First-principles data

With r2SCAN, we obtain for Li₅Ca₂Pu₃N₇ (R3m) a volume of the conventional unit cell (hexagonal axes) of 638.0 Å³ and a number of atoms in the cell of 51. With r²SCAN+rVV10, we obtain for SrSiH₆ (R3̄) a volume of the conventional unit cell (hexagonal axes) of 226.1 Å³ and a number of atoms in the cell of 24. With r2SCAN, we obtain for hafnium diselenide (HfSe₂) (Pca2₁) a volume of the conventional unit cell (12 atoms) of 273.3 Å³. Calculations on Ag2Bi2SeTe3 (C2/m) with HISS yield a volume of the conventional unit cell (16 atoms) of 461.8 Å³. With PBEsol, we obtain for SrPb₃Cu₂O₄F₄ (Amm2) a volume of the conventional unit cell of 411.7 Å³, a number of formula units Z of 2 and a volume per atom of 14.70 Å³. With PBEsol, we obtain for Ga₅N₂Sb₃ (Cm) a volume of the conventional unit cell (20 atoms) of 405.1 Å³. With r²SCAN+rVV10, we obtain for LaZnSiSb (Imm2) a volume of the conventional unit cell of 564.5 Å³ and a number of formula units Z of 6. Calculations on ZrNi₂Be₄ (P4₂/mnm) with r2SCAN yield a volume of the conventional unit cell of 151.1 Å³ and a number of atoms in the cell of 14. Calculations on Mn6Fe2Co3Ge (Amm2) with PET-OMat-S (machine-learned potential) yield a volume of the conventional unit cell (Z = 2) of 287.1 Å³. With PBE, we obtain for NdCo₃In₆ (Pmmn) a volume of the conventional unit cell of 406.6 Å³, a number of atoms in the cell of 20 and a volume per atom of 20.33 Å³. Calculations on Ru2Ir (P-3m1) with PW91 yield a volume of the conventional unit cell (3 atoms) of 42.23 Å³ and a volume per atom of 14.08 Å³. Calculations on Fe4AlGe (Pmc21) with r2SCAN yield a volume of the conventional unit cell of 148.9 Å³ and a number of formula units Z of 2. With r²SCAN+U, we obtain for Li₄Ni₃Fe₃Sn₂O₁₆ (Cm) a volume of the conventional unit cell (56 atoms) of 565.0 Å³. With r²SCAN+rVV10, we obtain for AgZn₂InTe₄ (I4̄2m) a volume of the conventional unit cell (16 atoms) of 492.0 Å³. Calculations on cubic perovskite RbBiO₃ with optB88-vdW yield a volume of the conventional unit cell of 79.95 Å³ and a number of atoms in the cell of 5. Calculations on Ti3MoRh (Cmcm) with r2SCAN yield a volume of the conventional unit cell of 310.0 Å³ and a number of formula units Z of 4. With PBEsol+D3, we obtain for Cd₅MgS₄Te₂ (P3m1) a volume of the conventional unit cell of 320.8 Å³ and a number of atoms in the cell of 12. Calculations on TiMoSi₂ (Pmm2) with MACE-MPA-0 (machine-learned potential) (remark: doubtful: it relaxed to a cell whose proportions differ from the given one's by over 8%) yield a volume of the conventional unit cell (4 atoms) of 57.13 Å³. With PBEsol, we obtain for CaAuBiSe3 (P21/m) a volume of the conventional unit cell (12 atoms) of 294.9 Å³. With MACE-MPA-0 (machine-learned potential), we obtain for Y₂Ta₂O₉ (C2/m) a volume of the conventional unit cell of 366.6 Å³ and a number of atoms in the cell of 26. Calculations on Pd₃S₂ (R32) with PBEsol yield a volume of the conventional unit cell (hexagonal axes, Z = 3) of 249.6 Å³. Calculations on MnTiSb2 (P-3m1) with r2SCAN yield a volume of the conventional unit cell of 87.34 Å³ and a number of atoms in the cell of 4. With PBE+D3(BJ), we obtain for pyrite-type iron diselenide a volume of the conventional unit cell (12 atoms) of 186.5 Å³. Calculations on LaBiSe (P4/nmm) with r²SCAN+rVV10 yield a volume of the conventional unit cell (6 atoms) of 175.8 Å³.